According to DFT (r2SCAN), tetragonal AgMg$_2$La$_3$ (P4/mmm, No. 123) has a bulk modulus B of 40 GPa. According to DFT (r2SCAN), tetragonal Ni$_4$Ca$_2$Ge$_3$Sb (P$\bar{4}$m2, No. 115) has an interband contribution to ε$_2$ at 0.5 eV of 34, an interband contribution to ε$_2$ at 0.75 eV of 55, an interband contribution to ε$_2$ at 1 eV of 41, an interband contribution to ε$_2$ at 1.25 eV of 29, an interband contribution to ε$_2$ at 1.5 eV of 15 and an interband contribution to ε$_2$ at 2 eV of 10. At the DFT (r2SCAN) level, Ba(SH)2 (Pnma) shows an effective electron mass in the a direction of 0.68 m0, an electron mass parallel to the c-axis of 0.84 m0 and an electron m* (∥ b) of 2.2 m0. At the PBEsol+DMFT level, orthorhombic Pd$_3$Rh (Pmmn, No. 59) shows a long-time d-shell moment in the paramagnet (maximum over sites) of 0.524 Bohr magnetons, a largest instantaneous d-electron local moment of 1.350 Bohr magnetons and a quasiparticle mass enhancement factor m*/m$_b$ of 1.393. According to DFT (r2SCAN), La6Pd2Sn (Immm) has a La 5d electron count per atom (filled states) of 2.1, a band center ε_5d − E$_F$ of occupied La states of -1.48 eV, a La 4f electron count per atom (filled states) of 0.1, a band center ε_4f − E$_F$ of occupied La states of -1.51 eV, a Pd 4d electron count per atom (filled states) of 9.2 and a band center ε_4d − E$_F$ of occupied Pd states of -3.58 eV. At the DFT (r2SCAN) level, the (10-1) surface of YZr4O9 (P1) (ending in 2 O over 2 O and Zr and, on the other side, ending in 4 O over Zr) shows a mean surface excess energy per unit area of 0.83 J m-2, an occupied surface-state level above the bulk VBM of 0.17 eV and a half the trace of the mean surface stress tensor (tensile positive) of 2.2 N/m. At the DFT (r2SCAN) level, a S-for-N substitution ($\mathrm{S_{N}}$) in monoclinic Al$_2$InNAs$_2$ (Cm, No. 8) (1 out of 6) shows a density of states within about 0.4 eV of the Fermi energy of 0.093 states/eV per atom. At the r2SCAN+rVV10 level, Mg6SnBi2 (Immm) shows a Sn-5s N(E$_F$) per eV per Sn atom of 0.076, a Sn-5p N(E$_F$) per eV per Sn atom of 0.19, a Bi-6s N(E$_F$) per eV per Bi atom of 0.062 and a Bi-6p N(E$_F$) per eV per Bi atom of 0.16. At the DFT (r2SCAN) level, UNbO5 (P21/c) shows a largest atom-resolved magnetic moment of 0.83 Bohr magnetons, a saturation magnetisation μ_0M_s of 0.00 T and an energy advantage of parallel spin alignment over the best alternative arrangement of -2.3 meV per magnetic atom. According to r2SCAN+rVV10 with HSE06 band edges, Pm-3n Nb3Sn(110) on R-3m RbDyO2(10-14) (remark: this method failed a lab check: a barrier's change between two metals on one substrate; 4f levels left out) has a barrier height Φ$_{Bn}$ of 0.72 eV and a barrier height Φ$_{Bp}$ of 4.32 eV. At the hybrid DFT (HSE06) level, triclinic C$_{14}$H$_8$Ag$_2$N$_8$ (P$\bar{1}$, No. 2) shows a theoretical smallest direct gap of 2.96 eV and a theoretical SOC-corrected band gap of 2.94 eV. At the DFT (r2SCAN) level, monoclinic TaAlSrO$_5$ (C2/c, No. 15) shows a hole Fröhlich parameter α$_h$ of 5.09, a h⁺ polaron binding energy of 389 meV and an effective LO phonon energy ħω_LO of 71 meV. According to r2SCAN+rVV10, the neutral Se vacancy ($\mathrm{V_{Se}}$) in tetragonal ordered Cd$_{0.2}$Zn$_{0.8}$Se (I$\bar{4}$m2, No. 119) (in the selenium-rich limit) has a defect formation enthalpy ΔH$_f$ of 3.0 eV. At the DFT (r2SCAN) level, BaRh2(P2O7)2 (P-1) shows an E$_{hull}$ of 0.0 meV atom⁻¹, an E$_{coh}$ of 5.33 eV/atom and a calculated density of 4.13 g/cc. According to DFT (r2SCAN), hexagonal Ni$_6$CrTi (P$\bar{6}$m2, No. 187) has a stiffness coefficient c$_{11}$ of 337 GPa, a stiffness coefficient c$_{12}$ of 150 GPa, a stiffness coefficient c$_{13}$ of 121 GPa, a stiffness coefficient c$_{33}$ of 381 GPa and a stiffness coefficient c$_{44}$ of 66.5 GPa. According to r2SCAN+rVV10, trigonal NpRbCsBr$_6$ (P$\bar{3}$1c, No. 163) has a saturation magnetisation μ_0M_s of 0.094 T. According to r2SCAN+U, ZnFeCrO4 (Imma) has a rate of change of the band gap with pressure of -11.3 meV/GPa, a theoretical band-gap deformation potential dE_g/d ln V of 2.15 eV, a theoretical a$_V$ (lowest direct gap) of 2.26 eV, a logarithmic volume derivative of the magnetic moment of 0.16 and a bulk modulus −V(∂P/∂V) of 191 GPa. According to r2SCAN + spin-orbit coupling, conduction electrons in 2H-MoSe$_2$ (remark: The undoped crystal's own electrons and holes change the coefficient by 10 μV/K or more up to 10¹⁸ per cm³ at 900 K, and the second set's often at heavier doping and lower temperature too. Those values hang on the gap, and on giving electrons and holes the same relaxation time. r2SCAN usually makes a gap too narrow. HSE06 gives these bands a gap of 1.46 eV) has a maximum PF/τ at room temperature of 34 ×10¹⁰ W/(m K² s), a maximum PF/τ at 600 K of 75 ×10¹⁰ W/(m K² s) and a maximum PF/τ at 900 K of 96 ×10¹⁰ W/(m K² s). According to r2SCAN shifted to the HSE06 gap, TbY3V4O16 (C222) has a real part of the refractive index for E ∥ a at 589 nm of 2.20, a refractive index for 589 nm light polarised parallel to the b-axis of 2.01 and a refractive index for 589 nm light polarised parallel to the c-axis of 2.01. At the r2SCAN+rVV10 shifted to the HSE06 gap level, tetragonal CaSr$_2$Cl$_6$ (P4$_2$/mnm, No. 136) shows a refractive index for 589 nm light polarised normal to the c axis of 1.63 and a refractive index for 589 nm light polarised parallel to the c-axis of 1.66. According to r2SCAN+rVV10, Y3In3PaSe8 (R-3m) has a V/N of 30 A^3/atom. According to vdW-DF3-opt2, monoclinic In$_3$AgK$_2$Se$_6$ (C2/c, No. 15) has a formation energy per atom of -0.7 eV/atom. At the DFT-PBEsol level, monoclinic CrBiScCuO$_6$ (Cm, No. 8) (remark: doubtful) shows a formation energy per atom of -1.8 eV/atom. According to hybrid DFT (HSE06), Na2SnF4 (C2/c) has a theoretical smallest direct gap of 5.54 eV, a theoretical SOC-corrected band gap of 5.36 eV and a theoretical direct gap E$_g$,dir with spin-orbit coupling included of 5.53 eV. At the r2SCAN+rVV10 level, rhombohedral Ca$_{12}$As$_6$N (R$\bar{3}$, No. 148) shows a formation energy per atom of -1.2 eV/atom. At the r2SCAN with HSE06 band edges level, interstitial H in AgIr(SO4)2 (C2/m) (in the growth that favours it most) (remark: further charges may be stable) shows a defect formation energy at mid-gap of 2.22 eV. At the DFT-PBEsol level, tetragonal Co$_4$SrBaC$_4$ (I422, No. 97) (at the lattice parameters of SrCaCo$_4$C$_4$) shows a density of states within about 0.2 eV of the Fermi energy of 0.539 states/eV per atom. At the DFT (r2SCAN) level, tetragonal AlGa$_3$Cu$_4$La$_2$ (P$\bar{4}$m2, No. 115) shows an Al quadrupolar coupling constant C$_Q$ (absolute value) of 5.79 MHz and a highest nuclear quadrupole resonance frequency of aluminum of 1.74 MHz. At the SevenNet-0 (machine-learned potential) level, tetragonal La$_2$SrS$_2$H$_4$ (I4/mmm, No. 139) (at the lattice parameters of SrAc$_2$S$_2$H$_4$) (remark: without LO-TO splitting) shows an ω$_{max}$(Γ) of 864 cm⁻¹. According to DFT (r2SCAN), RuGe4P4 (P1) has a maximum longitudinal piezoelectric coefficient e$_{33}$* of 0.25 C/m², a largest longitudinal piezoelectric charge coefficient of 1.6 pC/N, a largest shear piezoelectric strain coefficient of 2.6 pC/N, an unsigned hydrostatic piezo coefficient d$_h$ of 1.3 pC/N, a maximum longitudinal piezoelectric voltage coefficient of 9.3 mV m/N and a largest electromechanical coupling k_t² of 0.2 %. According to r2SCAN + spin-orbit coupling, holes in β-SrCN2 (R-3m) has a Seebeck coefficient at room temperature and a carrier concentration of 1e+18 cm⁻³ of 597 μV K⁻¹, a Seebeck coefficient at room temperature and a carrier concentration of 1e+19 cm⁻³ of 401 μV K⁻¹, a Seebeck coefficient at room temperature and a carrier concentration of 1e+20 cm⁻³ of 215 μV K⁻¹ and a Seebeck coefficient at room temperature and a carrier concentration of 1e+21 cm⁻³ of 80 μV K⁻¹. According to DFT-PBEsol, cubic Ni$_{23}$P$_6$ (Fm$\bar{3}$m, No. 225) has a calculated density of 8.02 g/cc, an energy above the convex hull of competing phases of 93 meV atom⁻¹ and a Fermi-level density of states of 0.85 per eV per atom.